When cubic PbCd$_7$Te$_8$ (F-43m) is calculated with r2SCAN+rVV10, the cell volume V is 2314 Å³ and the number of atoms in the cell is 64. When ZrTi3O8 (C222) is calculated with GGA-PBEsol, the cell volume V is 289.5 Å³ and the number of atoms in the cell is 24. We ran r²SCAN on monoclinic BaCu$_2$S$_2$ (C2/m) and found that its cell volume V (10 atoms) is 263.1 Å³. We ran GGA-PBE on orthorhombic La$_4$Rh$_3$Te$_4$ (Imm2) and found that its cell volume V is 589.6 Å³ and its number of formula units Z is 2. We ran Buckingham (force field) on orthorhombic titanium dioxide (TiO$_2$) (Pnma) and found that its cell volume V (Z = 4) is 205.3 Å³. We ran GGA-PBE on wurtzite boron phosphide and found that its cell volume V is 47.04 Å³ and its number of atoms in the cell is 4. When cubic Sr$_4$Zn$_6$F$_{19}$ (I23) is calculated with r²SCAN, the cell volume V is 755.7 Å³, the number of atoms in the cell is 58 and the volume per atom is 13.03 Å³. We ran GGA-PBEsol on GeBiInSe4 (I-4m2) and found that its cell volume V is 361.0 Å³, its number of atoms in the cell is 14 and its volume per atom is 25.79 Å³. We ran GFN1-xTB (tight binding) on orthorhombic GaB$_5$As$_6$ (Pmm2) and found that its cell volume V (12 atoms) is 175.1 Å³. We ran rigid-ion Morse (force field) on monoclinic Ge$_3$SnO$_8$ (P2/m) and found that its cell volume V is 120.0 Å³ and its number of atoms in the cell is 12. When tetragonal hafnium titanate (HfTiO$_4$) (P-4m2) is calculated with MACE-MPA-0 (machine-learned potential), the cell volume V (6 atoms) is 64.27 Å³ and the volume per atom is 10.71 Å³. We ran EAM (force field) on Pd (Fm-3m) and found that its cell volume V is 58.88 Å³ and its number of atoms in the cell is 4. When hexagonal Re$_9$Os$_9$B$_2$ (P-6m2) is calculated with r²SCAN, the cell volume V (Z = 1) is 270.8 Å³. We ran GGA-PBEsol on monoclinic HfMoO$_4$ (P2$_1$/c) and found that its cell volume V is 141.8 Å³, its number of formula units Z is 2 and its volume per atom is 11.82 Å³. We ran PET-OMAD-S (machine-learned potential) on tetragonal Ta$_5$Nb$_3$ (P4/mmm) and found that its cell volume V is 141.0 Å³ and its number of formula units Z is 1. We ran GGA-PBEsol on InGaSb2 (P3m1) and found that its cell volume V (8 atoms) is 252.7 Å³ and its volume per atom is 31.59 Å³. We ran LDA on orthorhombic Pt$_6$Li$_6$Zn$_2$SnGe (Fmm2) and found that its cell volume V is 891.9 Å³ and its number of atoms in the cell is 64. We ran r²SCAN on tetragonal MnPt$_5$In (P4/mmm) and found that its cell volume V (Z = 1) is 118.7 Å³ and its volume per atom is 16.96 Å³. When Y2Ni4ZnSi3 (P-4m2) is calculated with r²SCAN, the cell volume V (Z = 1) is 149.4 Å³. When cubic La$_8$InAl$_7$O$_{24}$ (Pm-3m) is calculated with r²SCAN, the cell volume V is 450.0 Å³, the number of atoms in the cell is 40 and the volume per atom is 11.25 Å³. When monoclinic Rb$_2$LuScO$_4$ (C2/m) is calculated with r2SCAN+rVV10, the cell volume V is 245.1 Å³ and the number of atoms in the cell is 16. When orthorhombic Mn$_2$FeCoP$_2$ (Pmc2$_1$) is calculated with r²SCAN, the cell volume V is 140.2 Å³, the number of atoms in the cell is 12 and the volume per atom is 11.68 Å³. We ran PET-OMat (a learned potential that was trained on PBE), at its own relaxed structure and not DFT's on monoclinic potassium triborate (KB$_3$O$_5$) (P2$_1$/c) and found that its cell volume V (Z = 12) is 1360 Å³. We ran SCAN on Cu2As (Fm-3m) and found that its cell volume V is 178.3 Å³, its number of atoms in the cell is 12 and its volume per atom is 14.86 Å³. We ran PET-OMAD-S (machine-learned potential) on SrMg5Se6 (C2/m) and found that its cell volume V is 522.6 Å³ and its number of formula units Z is 2. When SnSiO4 (I41/a) is calculated with PET-OMat-S (machine-learned potential), the cell volume V (24 atoms) is 243.4 Å³. We ran r²SCAN on BaNiP2 (Cmcm) and found that its cell volume V is 501.8 Å³ and its number of atoms in the cell is 16. When orthorhombic La$_4$Pt$_2$Si$_5$Ge (Fmm2) is calculated with HSE, the cell volume V is 1057 Å³, the number of formula units Z is 4 and the volume per atom is 22.01 Å³. When Zr2CoNi3Ge3 (Amm2) is calculated with GGA-PBEsol, the cell volume V (Z = 2) is 250.6 Å³ and the volume per atom is 13.92 Å³. When tetragonal CuSiP$_2$ (I-42d) is calculated with vdW-DF2, the cell volume V (16 atoms) is 310.8 Å³. When MnRh2O4 (Fd-3m) is calculated with r²SCAN, the cell volume V is 639.0 Å³, the number of atoms in the cell is 56 and the volume per atom is 11.41 Å³. When orthorhombic CsMg$_3$CdP$_3$ (Pmm2) is calculated with r²SCAN, the cell volume V is 203.2 Å³ and the number of formula units Z is 1.